| compound | space group | theory | result |
|---|---|---|---|
| ScV2O6 | Cm | r2SCAN+U+rVV10 | unit cell volume 231.1 Å³; number of atoms in the cell 18 |
| Mg3RuPd2Sn3 | P-62m | PET-MAD-S 1.6 (machine-learned potential) | unit cell volume 165.3 Å³; number of atoms in the cell 9 |
| RbCdIn7 | P4/mmm | r2SCAN+rVV10 | unit cell volume (9 atoms) 253.6 Å³ |
| TaWRu3Co3 | P4mm | LDA | unit cell volume (Z = 1) 100.4 Å³; volume per atom 12.54 Å³ |
| HfSiO4 | Cmmm | PBE | unit cell volume 124.3 Å³; number of formula units Z 2 |
| alpha-PbO2-type SnO2 | - | rigid-ion Morse (force field) | unit cell volume 142.1 Å³; number of formula units Z 4 |
| Co2IrSi6 | I4/mmm | PBE | unit cell volume (18 atoms) 246.4 Å³ |
| SrSnSSe | Pmm2 | PET-MAD-S 1.6 (machine-learned potential) | unit cell volume (4 atoms) 114.0 Å³ |
| Ti2N2O | Cmc21 | MACE-MPA-0 (machine-learned potential) | unit cell volume (Z = 4) 337.1 Å³ |
| Ba2HfNb4O9 | P4/mmm | r2SCAN | unit cell volume (16 atoms) 217.4 Å³ |
| TaMoAu2 | Cmmm | LDA | unit cell volume (Z = 2) 128.1 Å³ |
| Zr2Ti2GeSi | P4mm | MACE-MPA-0 (machine-learned potential) | unit cell volume 107.3 Å³; number of atoms in the cell 6 |
| LaZnSi3 | I-4m2 | HSE06 | unit cell volume 190.3 Å³; number of formula units Z 2 |
| CrRh3Zn2 | P4/mmm | r2SCAN | unit cell volume (6 atoms) 80.28 Å³ |
| C4Te6 | P21/c | LDA | unit cell volume (Z = 2) 492.6 Å³ |
| Ti2Co3Zn | R-3m | WC | unit cell volume (hexagonal axes) 223.2 Å³; number of atoms in the cell 18 |
| GeS2 | Fdd2 | PBEsol | unit cell volume (72 atoms) 1980 Å³ |
| AgTiNbO5 | C2/m | r2SCAN | unit cell volume (Z = 4) 435.2 Å³ |
| BaZr4Tc3Sb | I4/mmm | r2SCAN | unit cell volume 832.3 Å³; number of atoms in the cell 36 |
| Y2CoTi2N5 | C2/m | r2SCAN | unit cell volume (20 atoms) 221.2 Å³ |
| Zr3S4Se2 | P31m | rev-vdW-DF2 | unit cell volume 212.1 Å³; number of atoms in the cell 9 |
| CsCeZnTe3 | Cmcm | r2SCAN+rVV10 | unit cell volume 902.2 Å³; number of formula units Z 4 |
| YPtGe | Imm2 | r2SCAN | unit cell volume 698.4 Å³; number of formula units Z 12 |
| NaNi2SbO6 | R3 | r2SCAN+U | unit cell volume (hexagonal axes, Z = 3) 317.4 Å³ |